Calculated properties

formula; space group; case; functional; calculated lowest direct band-gap energy E_dir [eV]
rhombohedral zirconium disulfide; R-3m; at the lattice parameters of ZrSe2; hybrid DFT (HSE06); 2.592